Al2PSb (P-4m2), +2.4% uniaxial strain along [110] by GW (G₀W₀@PBE) → theoretical band gap 1.14 eV
SrCr2Se4 (Imma) by r²SCAN → theoretical band gap 0.73 eV